compound & space group & method & result \\
\hline
MgZnSc4O8 & F-43m & PBEsol & cell volume V 663.3 Å³; number of formula units Z 4 \\
SnSr2S3F2 & Pnma, No. 62 & OFR2 & cell volume V 654.7 Å³; number of atoms in the cell 32 \\
LiGe & P4/mmm & r²SCAN & cell volume V 30.96 Å³; number of atoms in the cell 2; volume per atom 15.48 Å³ \\
GaCuZr & P-6m2, No. 187 & r²SCAN & cell volume V 49.26 Å³; number of formula units Z 1 \\
ScYN2 & R-3m, No. 166 & PBEsol & cell volume V (hexagonal axes, Z = 3) 152.5 Å³ \\
NbY6Se12 & R-3, No. 148 & r²SCAN & cell volume V (hexagonal axes, Z = 3) 1528 Å³; volume per atom 26.80 Å³ \\
Zr3Hf3Ge2Si & P-62m, No. 189 & PET-OMat-S (machine-learned potential) & cell volume V 178.3 Å³; number of formula units Z 1 \\
CsGeBrCl2 & Cm, No. 8 & PET-OMat-S (machine-learned potential) & cell volume V 357.7 Å³; number of atoms in the cell 10; volume per atom 35.77 Å³ \\
molybdenum tribromide & P63/mcm, No. 193 & r²SCAN+U+rVV10 & cell volume V 239.1 Å³; number of atoms in the cell 8; volume per atom 29.89 Å³ \\
Cu2Rb2STe & Amm2, No. 38 & r²SCAN & cell volume V 412.5 Å³; number of formula units Z 2; volume per atom 34.38 Å³ \\
Ta2LiN3 & Immm, No. 71 & r²SCAN & cell volume V (Z = 2) 119.5 Å³ \\
In4AuSb & R-3m, No. 166 & r²SCAN & cell volume V (hexagonal axes, Z = 3) 492.7 Å³; volume per atom 27.37 Å³ \\
CdCsIBr2 & P4/mmm, No. 123 & r²SCAN & cell volume V 185.2 Å³; number of formula units Z 1 \\
SnCs2Cl2At2 & I4/mmm, No. 139 & r²SCAN & cell volume V (Z = 2) 618.2 Å³ \\
PbOs & P213, No. 198 & LDA & cell volume V 147.8 Å³; number of formula units Z 4 \\
PbSiGe2 & C2/m & HISS & cell volume V 406.1 Å³; number of formula units Z 4; volume per atom 25.38 Å³ \\
Ni5PtFe2 & Cmmm, No. 65 & EAM (force field) & cell volume V 180.2 Å³; number of formula units Z 2 \\
SnAu2K2Te4 & C222, No. 21 & PET-MAD-S 1.6 (machine-learned potential) & cell volume V (18 atoms) 595.7 Å³ \\
Ta2AgTe4 & Pm, No. 6 & r²SCAN+rVV10 & cell volume V 179.6 Å³; number of atoms in the cell 7 \\
Al3InP3Sb & Cm, No. 8 & r²SCAN & cell volume V 381.5 Å³; number of formula units Z 2; volume per atom 23.85 Å³ \\
Ti3ZrLa4Si4 & I-42m, No. 121 & PBEsol & cell volume V 534.4 Å³; number of formula units Z 2 \\
W7Sb8Se14 & P3, No. 143 & r²SCAN+D4 & cell volume V 785.3 Å³; number of atoms in the cell 29 \\
Sr2GeSiP4 & I-4 & HSEsol & cell volume V 366.4 Å³; number of atoms in the cell 16; volume per atom 22.90 Å³ \\
Y2B3C2 & Cmmm, No. 65 & LDA & cell volume V 161.6 Å³; number of atoms in the cell 14; volume per atom 11.54 Å³ \\